Computed values

In the lab, Na2ZnGe2Se6 (tetragonal) shows a band gap of 2.36 eV. Na2ZnGe2Se6 (space group I4/mcm) (on the r2SCAN+rVV10 structure) was studied in evGW0, where its calculated Eg equals 2.97 eV.

Cs2K2BeAs2 (space group R-3m) was studied in HISS, where its calculated Eg equals 1.56 eV.

Hf6HgBiPb (space group P-6) was studied in PBEsol, where its calculated Eg equals 0.00 eV.

Within LDA, Cu2Ag (space group I4/mmm) is found to have a calculated Eg of 0.00 eV.